First-principles data

MgN2O6 (space group P-3m1) by r2SCAN → band gap Eg neglecting spin-orbit coupling (r2SCAN) 2.47 eV
Zn4P6N12S (space group I-43m), N on S's site by r2SCAN with HSE06 band edges → luminescence band width at 300 K for capture of an electron by the defect with charge 0 0.80 eV
BPt2 (space group Pnnm) by r2SCAN → zz component of the B electric-field-gradient tensor in its principal axis system 0.69 ×10²¹ V/m², asymmetry parameter of the electric field gradient at B 0.39, magnitude of the B quadrupole coupling constant 0.673 MHz, highest B NQR frequency 0.345 MHz
Ca3Si4Sr5 (space group Pm) by HSE06+SOC → intrinsic Seebeck coefficient at 600 K with DOS scattering -685 uV/K, intrinsic Seebeck coefficient at 900 K with DOS scattering -464 uV/K
NO2 (space group R-3), (01-18) surface by r2SCAN+rVV10 (remark: perhaps lowered by a distortion) → surface energy γ 0.07 J/m²
Ni5Sc(10-10) (space group P6/mmm) by r2SCAN → surface energy γ 2.16 J/m²
AsInNi5 (space group P4/mmm) by SevenNet-0 (machine-learned potential) → G_Hill 36.46 GPa, Young's modulus (Voigt–Reuss–Hill average) 101.7 GPa, elastic modulus C11 200.2 GPa, elastic modulus C12 139.9 GPa, elastic modulus C13 145.6 GPa, elastic modulus C33 180.0 GPa
Ru5Si2TaZr2 (space group P4/mbm) by r2SCAN → plasma energy 2.59 eV, root-mean-square Fermi velocity 3.06 ×10⁵ m/s, interconnect figure of merit ρλ 24.0 ×10⁻¹⁶ Ω m², lowest plasma frequency ωp 0.63 eV, maximum plasma frequency 4.40 eV, resistivity × MFP along the best axis 8.50 ×10⁻¹⁶ Ω m²
Co2FePd3 (space group P-3m1) by r2SCAN → rigidity modulus 75 GPa, Young modulus 198 GPa
LaAgTiO4 (space group P4/nmm) by r2SCAN+U → net spin moment 0.00 μB per atom
Y3PdCu2 (space group P4/mmm) by HSE12 (remark: without LO-TO splitting) → maximum zone-center phonon frequency (no LO-TO splitting) 166 cm-1
Y3Ag2Ge4 (space group C2/m) by r2SCAN → average Bader volume of Y 16.4 Å^3, average Bader volume of Ag 22.5 Å^3, average Bader volume of Ge 24.2 Å^3